Calculated properties

According to PET-OMat-S (machine-learned potential), ordered MoZr0.5Ti0.5O4 in C222, #21 has a unit cell volume (24 atoms) of 319.9 Å³ and a volume per atom of 13.33 Å³.
At the SevenNet-l3i5 (machine-learned potential) level, Cr1 Rh3 in Pm-3m, #221 shows a unit cell volume of 55.23 Å³ and a number of formula units Z of 1.
According to r2SCAN, Ce3Pt3Sb4 in I-43d has a unit cell volume of 950.4 Å³ and a number of atoms in the cell of 40.
At the LDA level, Ag1 Ta1 in Cmme, #67 shows a volume of the conventional unit cell of 132.9 Å³, a number of formula units Z of 4 and a volume per atom of 16.61 Å³.
According to mBEEF, Ba1 Ca1 Sb1 in P4/nmm, #129 has a volume of the unit cell (Z = 2) of 227.8 Å³.
According to r2SCAN, C15 LaPt2 in Fd-3m, #227 has a cell volume (Z = 8) of 478.6 Å³.
At the PET-OMat-S (machine-learned potential) level, Br1 Cl1 Cr1 in P4/nmm, #129 shows a volume of the conventional unit cell of 136.6 Å³ and a number of atoms in the cell of 6.
According to MACE-MPA-0 (machine-learned potential), Al1 Ga2 In1 S6 in R3, #146 has a unit cell volume (hexagonal axes) of 581.6 Å³ and a number of formula units Z of 3.
According to r2SCAN, LuTi7N8 in Fm-3m has a conventional cell volume (Z = 4) of 633.6 Å³.
According to MACE-MPA-0 (machine-learned potential), Si4 Ta3 Zr1 in Pmm2, #25 (remark: doubtful: it relaxed to a cell whose proportions differ from the given one's by over 8%) has a unit cell volume (Z = 1) of 130.2 Å³.
At the PBEsol level, Hg1 Se1 Te1 Zn1 in Pmm2, #25 shows a unit cell volume of 112.8 Å³ and a number of formula units Z of 1.
At the r2SCAN level, Sc5RhZn4 in P4/mmm shows a cell volume of 180.7 Å³ and a number of atoms in the cell of 10.
According to PET-MAD-S 1.6 (machine-learned potential), InGaP2 in P3m1 has a unit cell volume of 91.80 Å³ and a number of atoms in the cell of 4.
At the PET-OMAD-S (machine-learned potential) level, AgPt in P4/nmm shows a conventional cell volume of 62.78 Å³ and a number of formula units Z of 2.
At the HSE06 level, ordered Ba0.25Ca0.75S in P4/mmm, #123 shows a unit cell volume of 207.8 Å³ and a number of atoms in the cell of 8.
At the PBE level, Bi2 Cl5 F1 in I4/mmm, #139 shows a unit cell volume (16 atoms) of 598.7 Å³ and a volume per atom of 37.42 Å³.